At the r²SCAN level, rhombohedral Y2Ga2Te (space group R-3m, rhombohedral) shows a conventional cell volume (hexagonal axes, Z = 3) of 365.2 Å³.